DFT results

W2SeS3 (Cm); GFN1-xTB (tight binding); unit-cell volume: 207.1 Å³; number of formula units Z: 2; volume per atom: 17.26 Å³
V5GaSb2 (I4/mcm); r2SCAN meta-GGA; conventional cell volume (Z = 4): 522.2 Å³
SnSi3 (Fmm2); SevenNet-l3i5 (machine-learned potential); cell volume V: 399.9 Å³; number of formula units Z: 4; volume per atom: 24.99 Å³
Ba3(SeO3)2I2 (C2/c); r2SCAN meta-GGA; unit cell volume (Z = 4): 1271 Å³; volume per atom: 24.44 Å³
SrSO4 (Cmcm); DFT (PBE); unit cell volume: 362.9 Å³; number of atoms in the cell: 24; volume per atom: 15.12 Å³
SnS (Ama2); rev-vdW-DF2; unit cell volume: 194.4 Å³; number of atoms in the cell: 8
Cs5CuSe3 (R3m); DFT (PBE); conventional cell volume (hexagonal axes): 1329 Å³; number of formula units Z: 3; volume per atom: 49.21 Å³
Ni2Co8Pt (C2/m); MACE-MPA-0 (machine-learned potential); unit cell volume: 252.3 Å³; number of atoms in the cell: 22; volume per atom: 11.47 Å³
Ga2AlP3 (I-4m2); GFN1-xTB (tight binding); unit-cell volume (12 atoms): 265.4 Å³
Ca2AuP (Fm-3m); PET-OMAD-S (machine-learned potential); unit-cell volume: 349.6 Å³; number of formula units Z: 4
ZnSe (P-3m1); r2SCAN+rVV10; volume of the unit cell (24 atoms): 800.6 Å³; volume per atom: 33.36 Å³
Cd2Hg2STe3 (R3m); SevenNet-l3i5 (machine-learned potential); conventional cell volume (hexagonal axes): 818.9 Å³; number of formula units Z: 3